Computed values

Compound & Symmetry & Method & Result \\
\hline
MoCu$_{4}$ & No. 139 & DFT (r2SCAN) & mean Bader basin volume (Mo) 14.6 Å³; mean Bader basin volume (Cu) 11.7 Å³ \\
LaYIn$_{2}$ & No. 47 & DFT (r2SCAN) & mean Bader basin volume (La) 26.5 Å³; mean Bader basin volume (Y) 18.4 Å³; mean Bader basin volume (In) 34.7 Å³ \\
Rb$_{2}$PdRh$_{2}$S$_{4}$ & No. 69 & DFT (r2SCAN) & mean Bader basin volume (Rb) 27.5 Å³; mean Bader basin volume (Pd) 18.7 Å³; mean Bader basin volume (Rh) 19.1 Å³; mean Bader basin volume (S) 26.7 Å³ \\
Fe$_{5}$SiB$_{2}$ & No. 140 & DFT (r2SCAN) & mean Bader basin volume (Fe) 10.0 Å³; mean Bader basin volume (Si) 12.6 Å³; mean Bader basin volume (B) 8.1 Å³ \\
CaMg$_{4}$Ga$_{2}$ & No. 65 & DFT (r2SCAN) & mean Bader basin volume (Ca) 16.0 Å³; mean Bader basin volume (Mg) 14.3 Å³; mean Bader basin volume (Ga) 42.8 Å³ \\
Y3Rh4In4 & Immm & DFT (r2SCAN) & mean Bader basin volume (Y) 16.1 Å³; mean Bader basin volume (Rh) 24.8 Å³; mean Bader basin volume (In) 21.0 Å³ \\
CsPO$_{2}$N$_{2}$H$_{4}$ & No. 96 & DFT (r2SCAN) & mean Bader basin volume (Cs) 34.4 Å³; mean Bader basin volume (P) 3.2 Å³; mean Bader basin volume (O) 18.5 Å³; mean Bader basin volume (N) 17.0 Å³; mean Bader basin volume (H) 3.2 Å³ \\
Li$_{2}$CoCl$_{4}$ & No. 10 & r2SCAN+U & mean Bader basin volume (Li) 3.6 Å³; mean Bader basin volume (Co) 10.5 Å³; mean Bader basin volume (Cl) 28.8 Å³ \\